Computed values

With r²SCAN, we obtain for lanthanum-vacancy-assisted migration of lanthanum-site aluminum in La2O3 (lanthanum oxide) (P-3m1, no. 164) (hexagonal, -3 charge state) (remark: The lowest form's or the saddle's largest moves, in the smaller cell and then in HSE06, add up to over 0.8 Å, so HSE06's value is less sure) a migration barrier (within the (0 0 1) plane) of 1.51 eV, a top of the highest hop in which the guest moves of 1.51 eV and a upper bound on the migration barrier (in all three dimensions) of 2.36 eV.

Calculations on Ba7SrCaSi12O15(CN2)6N8 (P1, no. 1) with PBE0 yield an electronic permittivity of 2.98, a lowest optical vibration at Γ of 12 cm⁻¹ and a highest vibration at Γ, with the longitudinal shift of 2337 cm⁻¹.